NiCuSrF6 (C2); r2SCAN+U; energy above hull: 42 meV/atom; density: 4.27 g/cm³
C14H10O2N2Cl2 (P-1); r2SCAN+rVV10; energy above hull: 334 meV/atom; cohesive energy: 5.10 eV/atom; density: 1.66 g/cm³
MgAgCs2F6 (P4/mmm); DFT-r2SCAN; energy above hull: 33 meV/atom; cohesive energy: 3.88 eV/atom; density: 5.26 g/cm³
Sn3MnS6 (P21/m); DFT-r2SCAN; energy above hull: 56 meV/atom; cohesive energy: 3.64 eV/atom; density: 4.47 g/cm³; formation energy with spin-orbit coupling: -0.555 eV/atom